Simulation summary

orthorhombic tantalum tin antimonide (Ta₁₂Sn₃Sb) (space group Pmmm, orthorhombic); r²SCAN; ρλ product along the least favorable axis: 14.9 ×10⁻¹⁶ Ω m²
tetragonal platinum arsenide (Pt₈As) (space group I4/mmm, tetragonal); r²SCAN; unscreened Drude plasma frequency ħω_p: 5.06 eV; unscreened plasma energy (minimum over polarisation directions): 4.87 eV; localized surface plasmon resonance quality factor −ε1/ε2 at 633 nm: 0.55; total solar absorptance of an opaque surface: 27 %; luminous transmittance of a 10 nm thick film: 12 %; energy width ΔE of the hyperbolic window: 0.00 eV
monoclinic potassium lithium cadmium fluoride (K₂Li₂CdF₆) (space group C2/m, monoclinic); r²SCAN; E above hull: 69 meV atom⁻¹; cohesive energy: 3.87 eV atom⁻¹; theoretical density: 3.19 g/cm3
melt-quenched amorphous hafnium aluminum tantalum oxide (Al/(Hf+Al+Ta) = 0.3, Ta/(Hf+Al+Ta) = 0.11); r2SCAN with HSE06's shift (remark: a learned potential made the glass); computed Tauc gap: 5.21 eV; refractive index at 633 nm: 2.004